Q: What does r²SCAN+rVV10 give for the 193Ir Mössbauer spectrum of IrS₂ [P1̄, no. 2]?
A: The isomer shift (IS) at the Ir site relative to Ir metal is -0.17 mm/s.

Q: What does r2SCAN meta-GGA give for the 193Ir Mössbauer spectrum of La₃IrIn₃Si₂ [P6̄2m, no. 189]?
A: The isomer shift (IS) at the Ir site relative to Ir metal is 0.13 mm/s.

Task: estimate the r2SCAN meta-GGA result for the 193Ir Mössbauer spectrum of Sr₃IrZn₂ [Pnma, no. 62].
Answer: isomer shift (IS) at the Ir site relative to Ir metal 1.47 mm/s

Task: estimate the r2SCAN meta-GGA result for the 193Ir Mössbauer spectrum of Fe₆IrGe [R3̄m, no. 166].
Answer: isomer shift (IS) at the Ir site relative to Ir metal 0.88 mm/s